Computed values

1. NbRh in Pmma: DFT (PBEsol) unit cell volume (12 atoms) 184.1 Å³
2. Ac3Ag3Bi4 in I-43d: r2SCAN meta-GGA unit cell volume 1208 Å³, number of atoms in the cell 40
3. Ba2ScBiO6 in Fm-3m: LAK unit cell volume 607.1 Å³, number of formula units Z 4
4. Cs2Hg2SnTe4 in C2/m: r2SCAN meta-GGA unit cell volume (18 atoms) 698.3 Å³, volume per atom 38.80 Å³
5. Ba2Lu2O5 in Ima2: r²SCAN+rVV10 unit cell volume 636.8 Å³, number of formula units Z 4, volume per atom 17.69 Å³
6. FePd3 in P4/mmm: EAM (force field) unit cell volume (Z = 1) 56.13 Å³
7. Fe5Ta6W in Cmmm: r2SCAN meta-GGA unit cell volume 355.7 Å³, number of formula units Z 2
8. Ni2Sn4Zn in R-3m: r2SCAN meta-GGA unit cell volume (hexagonal axes) 408.1 Å³, number of formula units Z 3
9. CdHg2SnTe4 in I-4: MACE-MPA-0 (machine-learned potential) unit cell volume (16 atoms) 640.0 Å³
10. CdTi2 in I4/mmm: TPSS unit cell volume (6 atoms) 107.9 Å³
11. Cd2Mg4S3Se3 in P3m1: r2SCAN meta-GGA unit cell volume (Z = 1) 303.5 Å³
12. AlAuS2 in C2/c: PBEsol+D3 unit cell volume 291.6 Å³, number of formula units Z 4
13. Mn31N32W in I4/mmm: r2SCAN meta-GGA unit cell volume (Z = 2) 1193 Å³
14. InGa3AsSb3 in Pmm2: r2SCAN meta-GGA unit cell volume 230.3 Å³, number of formula units Z 1
15. Al3InN3P in Cm: DFT (PBEsol) unit cell volume 242.3 Å³, number of formula units Z 2, volume per atom 15.14 Å³
16. BiLuO3 in P3m1: PBE+D3 unit cell volume (5 atoms) 72.06 Å³
17. CsLiMoSe4 in F-43m: RPBE unit cell volume (Z = 4) 1441 Å³
18. Cd3Mg2Se4Te in R3m: DFT (PBEsol) unit cell volume (hexagonal axes, 30 atoms) 856.9 Å³
19. LiSc(CN2)2 in C2/m: HSE06 hybrid DFT unit cell volume 182.7 Å³, number of atoms in the cell 16
20. MnSb3C8N8H20F24 in P1: r²SCAN+rVV10 unit cell volume (Z = 1) 665.0 Å³
21. Co3PtSi4 in R3: DFT (PBE) unit cell volume (hexagonal axes) 283.5 Å³, number of formula units Z 3, volume per atom 11.81 Å³
22. CoNiTa4 in Cccm: EAM (force field) unit cell volume (Z = 4) 373.9 Å³, volume per atom 15.58 Å³
23. As2OYb4 in I4/mmm: vdW-DF2 unit cell volume (14 atoms) 331.4 Å³
24. Mg4BiSbN6 in Cm: DFT (PBEsol) unit cell volume (24 atoms) 335.4 Å³
25. Ag5PTe4 in Cmc2_1: r²SCAN+rVV10 unit cell volume (40 atoms) 1040 Å³, volume per atom 26.00 Å³
26. RbAuTe in Cmcm: DFT (PBE) unit cell volume (Z = 4) 498.0 Å³, volume per atom 41.50 Å³
27. RuRh3 in Pmmm: BEEF-vdW unit cell volume (Z = 1) 56.69 Å³
28. SnGe2SiO8 in Pm: DFT (PBEsol) unit cell volume 116.2 Å³, number of formula units Z 1
29. CuFeNbO6 in Pmmm: r²SCAN+U unit cell volume 240.1 Å³, number of formula units Z 2
30. K2Se2Te in Cmc2_1: r²SCAN+rVV10 unit cell volume (Z = 4) 626.0 Å³
31. GeMg2O6Sn in R3: r2SCAN meta-GGA unit cell volume (hexagonal axes) 313.8 Å³, number of formula units Z 3
32. K3SrF5 in P4/nmm: r2SCAN meta-GGA unit cell volume 1314 Å³, number of formula units Z 8